Calculated properties

When ZnRh4ZrSc2 (R-3m, rhombohedral) is calculated with r2SCAN meta-GGA, the mean Bader charge (Sc) is 1.58 e, the mean Bader charge (Zr) is 1.64 e, the mean Bader charge (Rh) is -1.25 e and the mean Bader charge (Zn) is 0.19 e. We ran r²SCAN+U on Cu4NaF8 (C2/m, monoclinic) and found that its mean Bader charge (Na) is 0.92 e, its mean Bader charge (Cu) is 1.26 e and its mean Bader charge (F) is -0.75 e. We ran r2SCAN meta-GGA on InZn3AgS5 (P1, triclinic) and found that its mean Bader charge (Ag) is 0.42 e, its mean Bader charge (Zn) is 0.97 e, its mean Bader charge (In) is 1.36 e and its mean Bader charge (S) is -0.94 e. We ran r2SCAN meta-GGA on Cu4Ba2Sb3As (P-4m2, tetragonal) and found that its mean Bader charge (Ba) is 1.27 e, its mean Bader charge (Cu) is -0.05 e, its mean Bader charge (Sb) is -0.57 e and its mean Bader charge (As) is -0.63 e.